| compound | space group | case | theory | remark | result |
|---|---|---|---|---|---|
| trigonal WSeS | P-3m1 | mobile electrons | HSE06 with spin–orbit coupling | - | Seebeck coefficient at 300 K (doping 1e+18 per cm³) -565 μV/K; Seebeck coefficient at 300 K (doping 1e+19 per cm³) -368 μV/K; Seebeck coefficient at 300 K (doping 1e+20 per cm³) -182 μV/K; Seebeck coefficient at 300 K (doping 1e+21 per cm³) -62 μV/K |
| tetragonal SnCd$_{2}$SiAs$_{4}$ | I-42m | mobile electrons | r2SCAN with spin–orbit coupling | The undoped crystal's own electrons and holes change the coefficient by 10 μV/K or more up to 10¹⁹ per cm³ at 300 K, up to 10¹⁹ at 600 K and up to 10²⁰ at 900 K, and the second set's often at heavier doping and lower temperature too. Those values hang on the gap, and on giving electrons and holes the same relaxation time. r2SCAN usually makes a gap too narrow | Seebeck coefficient at 300 K (doping 1e+18 per cm³) -72 μV/K; Seebeck coefficient at 300 K (doping 1e+19 per cm³) -128 μV/K; Seebeck coefficient at 300 K (doping 1e+20 per cm³) -52 μV/K |
| CaPd3O4 | Pm-3n | electrons | r2SCAN with spin–orbit coupling | The undoped crystal's own electrons and holes change the coefficient by 10 μV/K or more up to 10²⁰ per cm³ at 300 K, up to 10²¹ at 600 K and up to 10²¹ at 900 K, and the second set's often at heavier doping and lower temperature too. Those values, of which some even have their sign reversed, hang on the overlap, and on giving electrons and holes the same relaxation time. r2SCAN can close a real gap | Seebeck coefficient at 300 K (doping 1e+18 per cm³) -10 μV/K; Seebeck coefficient at 300 K (doping 1e+19 per cm³) -12 μV/K; Seebeck coefficient at 300 K (doping 1e+20 per cm³) -33 μV/K; Seebeck coefficient at 300 K (doping 1e+21 per cm³) -53 μV/K |
| hexagonal SnCuLa | P6$_{3}$/mmc | positive charge carriers (holes) | HSE06 with spin–orbit coupling | - | Seebeck coefficient at 300 K (doping 1e+18 per cm³) -11 μV/K; Seebeck coefficient at 300 K (doping 1e+19 per cm³) -11 μV/K; Seebeck coefficient at 300 K (doping 1e+20 per cm³) -11 μV/K |
| rhombohedral Sn$_{3}$Bi$_{2}$Se$_{6}$ | R-3m | positive charge carriers (holes) | HSE06 with spin–orbit coupling | - | Seebeck coefficient at 300 K (doping 1e+18 per cm³) 160 μV/K; Seebeck coefficient at 300 K (doping 1e+19 per cm³) 269 μV/K; Seebeck coefficient at 300 K (doping 1e+20 per cm³) 150 μV/K; Seebeck coefficient at 300 K (doping 1e+21 per cm³) 28 μV/K |
| wolframite-type MoZnO$_{4}$ | - | positive charge carriers (holes) | HSE06 with spin–orbit coupling | - | Seebeck coefficient at 300 K (doping 1e+18 per cm³) 736 μV/K; Seebeck coefficient at 300 K (doping 1e+19 per cm³) 538 μV/K; Seebeck coefficient at 300 K (doping 1e+20 per cm³) 340 μV/K; Seebeck coefficient at 300 K (doping 1e+21 per cm³) 153 μV/K |
| SrNiO3 | P63mc | holes | r2SCAN+U with spin–orbit coupling | - | Seebeck coefficient at 300 K (doping 1e+18 per cm³) 578 μV/K; Seebeck coefficient at 300 K (doping 1e+19 per cm³) 380 μV/K; Seebeck coefficient at 300 K (doping 1e+20 per cm³) 192 μV/K; Seebeck coefficient at 300 K (doping 1e+21 per cm³) 50 μV/K |
| trigonal ThNaKF$_{6}$ | P-3 | mobile electrons | r2SCAN with spin–orbit coupling | The electrons are so heavy that they may hop rather than move in bands, which the calculation assumes | Seebeck coefficient at 300 K (doping 1e+18 per cm³) -770 μV/K; Seebeck coefficient at 300 K (doping 1e+19 per cm³) -572 μV/K; Seebeck coefficient at 300 K (doping 1e+20 per cm³) -373 μV/K; Seebeck coefficient at 300 K (doping 1e+21 per cm³) -171 μV/K |
| rhombohedral ScNaS$_{2}$ | R-3m | positive charge carriers (holes) | r2SCAN with spin–orbit coupling | - | Seebeck coefficient at 300 K (doping 1e+18 per cm³) 526 μV/K; Seebeck coefficient at 300 K (doping 1e+19 per cm³) 334 μV/K; Seebeck coefficient at 300 K (doping 1e+20 per cm³) 172 μV/K; Seebeck coefficient at 300 K (doping 1e+21 per cm³) 47 μV/K |
| BaGa(BO3)F2 | P63/m | holes | HSE06 with spin–orbit coupling | - | Seebeck coefficient at 300 K (doping 1e+18 per cm³) 769 μV/K; Seebeck coefficient at 300 K (doping 1e+19 per cm³) 571 μV/K; Seebeck coefficient at 300 K (doping 1e+20 per cm³) 372 μV/K; Seebeck coefficient at 300 K (doping 1e+21 per cm³) 176 μV/K |
| rhombohedral Al$_{3}$O$_{3}$N | R-3m | mobile electrons | r2SCAN with spin–orbit coupling | - | Seebeck coefficient at 300 K (doping 1e+18 per cm³) -371 μV/K; Seebeck coefficient at 300 K (doping 1e+19 per cm³) -184 μV/K; Seebeck coefficient at 300 K (doping 1e+20 per cm³) -54 μV/K |
| 1T-SnSe2 | P-3m1 | electrons | r2SCAN with spin–orbit coupling | The undoped crystal's own electrons and holes change the coefficient by 10 μV/K or more up to 10¹⁹ per cm³ at 900 K, and the second set's often at heavier doping and lower temperature too. Those values hang on the gap, and on giving electrons and holes the same relaxation time. r2SCAN usually makes a gap too narrow. HSE06 gives these bands a gap of 1.21 eV | Seebeck coefficient at 300 K (doping 1e+18 per cm³) -527 μV/K; Seebeck coefficient at 300 K (doping 1e+19 per cm³) -331 μV/K; Seebeck coefficient at 300 K (doping 1e+20 per cm³) -151 μV/K; Seebeck coefficient at 300 K (doping 1e+21 per cm³) -36 μV/K |
| CoAuS2 | R-3m | holes | HSE06 with spin–orbit coupling | - | Seebeck coefficient at 300 K (doping 1e+18 per cm³) 422 μV/K; Seebeck coefficient at 300 K (doping 1e+19 per cm³) 231 μV/K; Seebeck coefficient at 300 K (doping 1e+20 per cm³) 90 μV/K; Seebeck coefficient at 300 K (doping 1e+21 per cm³) 36 μV/K |
| tetragonal PdNaPS$_{4}$ | I4/mcm | positive charge carriers (holes) | HSE06 with spin–orbit coupling | - | Seebeck coefficient at 300 K (doping 1e+18 per cm³) 535 μV/K; Seebeck coefficient at 300 K (doping 1e+19 per cm³) 338 μV/K; Seebeck coefficient at 300 K (doping 1e+20 per cm³) 158 μV/K; Seebeck coefficient at 300 K (doping 1e+21 per cm³) 50 μV/K |
| hexagonal SrBaAs$_{2}$ | P-62m | mobile electrons | r2SCAN with spin–orbit coupling | The undoped crystal's own electrons and holes change the coefficient by 10 μV/K or more up to 10¹⁸ per cm³ at 600 K and up to 10¹⁹ at 900 K, and the second set's often at heavier doping and lower temperature too. Those values hang on the gap, and on giving electrons and holes the same relaxation time. r2SCAN usually makes a gap too narrow. HSE06 gives these bands a gap of 0.82 eV | Seebeck coefficient at 300 K (doping 1e+18 per cm³) -440 μV/K; Seebeck coefficient at 300 K (doping 1e+19 per cm³) -255 μV/K; Seebeck coefficient at 300 K (doping 1e+20 per cm³) -138 μV/K; Seebeck coefficient at 300 K (doping 1e+21 per cm³) -43 μV/K |
| monoclinic Cs$_{2}$SiSe$_{4}$ | C2/m | mobile electrons | r2SCAN with spin–orbit coupling | - | Seebeck coefficient at 300 K (doping 1e+18 per cm³) -605 μV/K; Seebeck coefficient at 300 K (doping 1e+19 per cm³) -407 μV/K; Seebeck coefficient at 300 K (doping 1e+20 per cm³) -212 μV/K; Seebeck coefficient at 300 K (doping 1e+21 per cm³) -43 μV/K |